Computed values

We ran r²SCAN+U+rVV10 on Br$_{12}$MnSn$_5$ (C2/m, no. 12) and found that its magnitude of m$_s$(Mn) with SOC is 4.57 μB and its total spin magnetic moment with spin-orbit coupling is 5.00 μB per formula unit.